Calculated properties

compound, symmetry, case, theory, result
V3Rh2Pt, No. 123, "(110) face, t_film = 5.7 Å", r2SCAN+rVV10+SOC, γ_surf 3.12 J m-2
β-GeS2, -, "arsenic-for-germanium substitution (AsGe), 4e Wyckoff site, (x, y, z) = (0.34, 0.5, 0.7)", r2SCAN+rVV10 with HSE06 band edges, PL band width W(300 K) for electron capture by the +1 state 0.53 eV
RbPdAsS4, No. 140, -, r2SCAN+rVV10, electron effective mass in the ab plane 1.0 m0; electron mass parallel to the c-axis 0.44 m0
Pb2AsI, No. 166, -, r2SCAN+rVV10, onset of interband transitions 0.47 eV; solar energy absorption of an opaque layer 51 %; visible light transmission (VLT) through a 10 nm film 16 %; width of the hyperbolic region 0.00 eV; interband ε2 averaged over 800–2500 nm 4.2
Hf2As3, No. 129, -, r2SCAN+rVV10, density 9.90 g/cm3; energy relative to the most stable decomposition products 44 meV per atom; cohesion energy 5.46 eV atom⁻¹; electronic DOS g(EF) 0.23 per eV per atom
Ag2InSe2S, No. 9, -, r2SCAN+rVV10, Ag 4d PDOS at EF (states/eV/Ag atom) 0.41; In 5s PDOS at EF (states/eV/In atom) 0.009; In 5p PDOS at EF (states/eV/In atom) 0.040; Se 4p PDOS at EF (states/eV/Se atom) 0.72; S 3p PDOS at EF (states/eV/S atom) 0.78
Ru3Pt5, P4/mmm, "(110) surface, 5.8 Å film", LDA, density of states within about 0.2 eV of the Fermi energy 1.332 states/eV per atom
cubic Y2O3, Ia-3, Al on Y's site next to Zr on Y's site, HSE06, E_bind for Fermi level at the host's own trapped hole's level (> 0 is attractive) -0.51 eV; E_bind for Fermi energy at mid-gap (> 0 is attractive) 0.19 eV; E_bind for Fermi energy at the conduction band edge (> 0 is attractive) -0.07 eV; E_bind for neutral pair from neutral constituents (> 0 is attractive) 0.28 eV
MnCu2Al Heusler alloy, No. 225, -, vdW-DF-C09, ΔEf -0.11 eV atom⁻¹
Rb2LaYTe4, No. 10, -, r2SCAN+rVV10, energy offset between the first and second valence bands 0.00 eV
AgIn3As2Se2, P-4m2, "(100) surface, ending in AgInAsSe over In2AsSe", r2SCAN+rVV10, work function 5.06 eV
CdAl4SbAs3Se, No. 6, biaxially strained by +1.5% in the (100) plane, MS2, calculated lowest direct band-gap energy E_dir 1.327 eV
Sr2Zn2As3, No. 12, -, HSE06 with spin–orbit coupling, undoped Seebeck coefficient at 600 K -67 uV/K
NaO2Cl, No. 15, -, MACE-MPA-0 (machine-learned potential), average volume per atom 15.9 Å^3/atom
SrPtGe2, Cmcm, -, r2SCAN, elastic stiffness C44 40.8 GPa; elastic stiffness C55 31.4 GPa; elastic stiffness C66 36.5 GPa
Na3MoO4Cl, No. 129, -, LAK, ΔEf -2.30 eV atom⁻¹